When Cs3Bi2NbV2O12 (Cc) (temperature: 300) is calculated with DFT-r2SCAN, the lattice thermal conductivity along c at 300 K by the Boltzmann equation in r2SCAN is 0.77 W/(m K).
We ran DFT-r2SCAN on LuWB4 (Pbam, no. 55) (temperature: 300) and found that its lattice thermal conductivity along c at 300 K by the Boltzmann equation in r2SCAN is 40.51 W/(m K).
When TiNb3O6 (R-3, no. 148) (temperature: 300) is calculated with DFT-r2SCAN, the lattice thermal conductivity along c at 300 K by the Boltzmann equation in r2SCAN is 13.49 W/(m K) and the ratio of the lattice thermal conductivity to the linear expansion at 300 K in r2SCAN is 2.44 MW/m.
As measured, AlF3 (phase not stated) has a thermal conductivity of 0.31 W/(m K) (cross-plane, 0.194-0.544 um film on sapphire). We ran DFT-r2SCAN on rhombohedral AlF3 (temperature: 300) and found that its lattice thermal conductivity along c at 300 K by the Boltzmann equation in r2SCAN is 25.52 W/(m K) and its rise in the lattice thermal conductivity in r2SCAN at 300 K with one isotope of each element is 0 %.